When the cerium manganese tin oxide CeMn2SnO6 (space group R3, rhombohedral) is calculated with r2SCAN+U, the m_e* (DOS) is 44 m₀, the effective density of states in the conduction band at 300 K is 7.4e+21 cm^-3, the energy separation to the next conduction band of the same spin is 0.10 eV, the energy separation to the opposite-spin conduction band minimum is 0.03 eV, the effective hole mass is 7.6 m₀ and the hole density-of-states effective mass is 8.6 m₀.
When the samarium rhenium oxide Sm3ReO8 (space group P2_1/c, monoclinic) is calculated with r2SCAN meta-GGA, the m_e* (DOS) is 3.2 m₀, the effective density of states in the conduction band at 300 K is 1.4e+20 cm^-3, the energy separation between the two lowest conduction bands is 0.02 eV, the effective hole mass is 9.0 m₀, the hole density-of-states effective mass is 8.6 m₀ and the effective density of states in the valence band at 300 K is 6.3e+20 cm^-3.
When the yttrium magnesium hafnium oxide Y2MgHfO6 (space group P2_1/c, monoclinic) is calculated with r2SCAN meta-GGA, the m_e* (DOS) is 1.2 m₀, the effective density of states in the conduction band at 300 K is 3.5e+19 cm^-3, the energy separation between the two lowest conduction bands is 0.27 eV, the effective hole mass is 2.2 m₀, the hole density-of-states effective mass is 3.0 m₀ and the effective density of states in the valence band at 300 K is 1.3e+20 cm^-3.
We ran r2SCAN+U on Mn(VO)2(PO4)2·4H2O (space group I4/m, tetragonal) and found that its m_e* (DOS) is 15 m₀, its effective density of states in the conduction band at 300 K is 1.5e+21 cm^-3, its energy separation to the next conduction band of the same spin is 0.00 eV, its effective hole mass is 40 m₀, its hole density-of-states effective mass is 17 m₀ and its effective density of states in the valence band at 300 K is 1.8e+21 cm^-3.
When the rubidium ruthenium oxide Rb3Ru2O6 (space group R3, rhombohedral) is calculated with r2SCAN meta-GGA, the m_e* (DOS) is 24 m₀, the effective density of states in the conduction band at 300 K is 2.9e+21 cm^-3, the energy separation to the next conduction band of the same spin is 0.00 eV, the effective hole mass is 17 m₀, the hole density-of-states effective mass is 15 m₀ and the effective density of states in the valence band at 300 K is 1.4e+21 cm^-3.
We ran r2SCAN meta-GGA on the cesium rubidium palladium fluoride CsRb2PdF5 (space group P4/mbm, tetragonal) and found that its m_e* (DOS) is 32 m₀, its effective density of states in the conduction band at 300 K is 4.6e+21 cm^-3, its energy separation between the two lowest conduction bands is 0.00 eV, its hole density-of-states effective mass is 41 m₀, its effective density of states in the valence band at 300 K is 6.7e+21 cm^-3 and its VB1–VB2 splitting is 0.00 eV.
When C10H19N2O5P (space group P-1) is calculated with r2SCAN+rVV10, the m_e* (DOS) is 11 m₀, the effective density of states in the conduction band at 300 K is 9.4e+20 cm^-3, the energy separation between the two lowest conduction bands is 0.13 eV, the effective hole mass is 11 m₀, the hole density-of-states effective mass is 7.2 m₀ and the effective density of states in the valence band at 300 K is 4.8e+20 cm^-3.
When the yttrium vanadium oxide YVO4 (space group Cmcm, orthorhombic) is calculated with r2SCAN meta-GGA, the m_e* (DOS) is 1.5 m₀, the effective density of states in the conduction band at 300 K is 4.5e+19 cm^-3, the energy separation between the two lowest conduction bands is 0.28 eV, the effective hole mass is 2.1 m₀, the hole density-of-states effective mass is 5.3 m₀ and the effective density of states in the valence band at 300 K is 3.1e+20 cm^-3.
We ran r2SCAN meta-GGA on the sodium calcium holmium hydride NaCaHoH6 (space group P-6, hexagonal) and found that its m_e* (DOS) is 3.1 m₀, its effective density of states in the conduction band at 300 K is 1.3e+20 cm^-3, its energy separation between the two lowest conduction bands is 0.59 eV, its effective hole mass is 1.8 m₀, its hole density-of-states effective mass is 4.5 m₀ and its effective density of states in the valence band at 300 K is 2.4e+20 cm^-3.
When the sodium erbium indium oxide Na4Er3InO8 (space group R-3m, rhombohedral) is calculated with r2SCAN meta-GGA, the m_e* (DOS) is 0.38 m₀, the effective density of states in the conduction band at 300 K is 6e+18 cm^-3 and the energy separation between the two lowest conduction bands is 1.98 eV.
We ran r2SCAN meta-GGA on YAsO3 (space group R3m, rhombohedral) and found that its m_e* (DOS) is 1.9 m₀, its effective density of states in the conduction band at 300 K is 6.6e+19 cm^-3, its energy separation between the two lowest conduction bands is 1.41 eV, its effective hole mass is 5.3 m₀, its hole density-of-states effective mass is 16 m₀ and its effective density of states in the valence band at 300 K is 1.6e+21 cm^-3.
When the calcium nickel cobalt fluoride CaNiCoF6 (space group P4_2nm, tetragonal) is calculated with r2SCAN+U, the m_e* (DOS) is 40 m₀, the effective density of states in the conduction band at 300 K is 6.3e+21 cm^-3, the energy separation to the next conduction band of the same spin is 0.00 eV, the energy separation to the opposite-spin conduction band minimum is 0.22 eV, the hole density-of-states effective mass is 26 m₀ and the effective density of states in the valence band at 300 K is 3.4e+21 cm^-3.
We ran r2SCAN+U on the francium molybdenum fluoride Fr3MoF6 (space group Fm-3m, cubic) and found that its m_e* (DOS) is 0.25 m₀, its effective density of states in the conduction band at 300 K is 3.2e+18 cm^-3, its energy separation to the next conduction band of the same spin is 1.52 eV, its energy separation to the opposite-spin conduction band minimum is 0.11 eV, its effective hole mass is 45 m₀ and its hole density-of-states effective mass is 35 m₀.
We ran r2SCAN meta-GGA on the sodium copper neptunium selenide Na2Cu2NpSe4 (space group C2/m, monoclinic) and found that its m_e* (DOS) is 5.1 m₀, its effective density of states in the conduction band at 300 K is 2.9e+20 cm^-3, its energy separation to the next conduction band of the same spin is 0.00 eV, its effective hole mass is 0.99 m₀, its hole density-of-states effective mass is 2.3 m₀ and its effective density of states in the valence band at 300 K is 8.9e+19 cm^-3.
We ran r2SCAN meta-GGA on the potassium lead bismuth oxide K2PbBi2O6 (space group C2/m, monoclinic) and found that its m_e* (DOS) is 0.77 m₀, its effective density of states in the conduction band at 300 K is 1.7e+19 cm^-3, its energy separation between the two lowest conduction bands is 0.58 eV, its effective hole mass is 3.3 m₀, its hole density-of-states effective mass is 6.9 m₀ and its effective density of states in the valence band at 300 K is 4.5e+20 cm^-3.
We ran r2SCAN meta-GGA on the barium titanium iridium oxide BaTiIrO6 (space group P312, trigonal) and found that its m_e* (DOS) is 5.0 m₀, its effective density of states in the conduction band at 300 K is 2.8e+20 cm^-3, its energy separation to the next conduction band of the same spin is 0.13 eV, its effective hole mass is 10 m₀, its hole density-of-states effective mass is 14 m₀ and its effective density of states in the valence band at 300 K is 1.3e+21 cm^-3.
We ran r2SCAN meta-GGA on the cesium sodium vanadium oxide Cs2NaVO4 (space group P2_1/m, monoclinic) and found that its m_e* (DOS) is 4.9 m₀, its effective density of states in the conduction band at 300 K is 2.7e+20 cm^-3, its energy separation between the two lowest conduction bands is 0.00 eV, its effective hole mass is 8.2 m₀, its hole density-of-states effective mass is 14 m₀ and its effective density of states in the valence band at 300 K is 1.3e+21 cm^-3.
We ran r2SCAN+rVV10 on Na2InSbCl6 (space group R3) and found that its m_e* (DOS) is 8.1 m₀, its effective density of states in the conduction band at 300 K is 5.8e+20 cm^-3, its energy separation between the two lowest conduction bands is 0.00 eV, its effective hole mass is 1.5 m₀, its hole density-of-states effective mass is 1.4 m₀ and its effective density of states in the valence band at 300 K is 4.3e+19 cm^-3.
We ran r2SCAN+rVV10 on BiCa2Ba2AsO (space group I4mm, tetragonal) and found that its m_e* (DOS) is 0.29 m₀, its effective density of states in the conduction band at 300 K is 3.9e+18 cm^-3, its energy separation between the two lowest conduction bands is 1.01 eV, its effective hole mass is 0.29 m₀, its hole density-of-states effective mass is 0.81 m₀ and its effective density of states in the valence band at 300 K is 1.8e+19 cm^-3.
We ran r2SCAN+rVV10 on the cesium lithium tin selenide CsLiSnSe2 (space group C2/m, monoclinic) and found that its m_e* (DOS) is 0.40 m₀, its effective density of states in the conduction band at 300 K is 6.3e+18 cm^-3, its energy separation between the two lowest conduction bands is 0.61 eV, its effective hole mass is 1.5 m₀, its hole density-of-states effective mass is 2.5 m₀ and its effective density of states in the valence band at 300 K is 1e+20 cm^-3.
We ran r2SCAN meta-GGA on LaAs3O9 (space group C222_1, orthorhombic) and found that its m_e* (DOS) is 0.66 m₀, its effective density of states in the conduction band at 300 K is 1.4e+19 cm^-3, its energy separation between the two lowest conduction bands is 0.80 eV, its effective hole mass is 3.2 m₀, its hole density-of-states effective mass is 7.5 m₀ and its effective density of states in the valence band at 300 K is 5.1e+20 cm^-3.
We ran r2SCAN+rVV10 on MgKAsI6 (space group P312, trigonal) and found that its m_e* (DOS) is 2.9 m₀, its effective density of states in the conduction band at 300 K is 1.3e+20 cm^-3, its energy separation between the two lowest conduction bands is 0.14 eV, its effective hole mass is 5.1 m₀, its hole density-of-states effective mass is 10 m₀ and its effective density of states in the valence band at 300 K is 8.1e+20 cm^-3.
We ran r2SCAN+rVV10 on the thallium thulium protactinium sulfide Tl3Tm3PaS8 (space group R-3m, rhombohedral) and found that its m_e* (DOS) is 2.6 m₀, its effective density of states in the conduction band at 300 K is 1e+20 cm^-3, its energy separation to the next conduction band of the same spin is 0.01 eV, its effective hole mass is 35 m₀, its hole density-of-states effective mass is 13 m₀ and its effective density of states in the valence band at 300 K is 1.1e+21 cm^-3.
When Ca2BaSbP (space group P4mm, tetragonal) is calculated with r2SCAN+rVV10, the m_e* (DOS) is 0.60 m₀, the effective density of states in the conduction band at 300 K is 1.2e+19 cm^-3, the energy separation between the two lowest conduction bands is 0.16 eV, the effective hole mass is 1.8 m₀, the hole density-of-states effective mass is 3.1 m₀ and the effective density of states in the valence band at 300 K is 1.4e+20 cm^-3.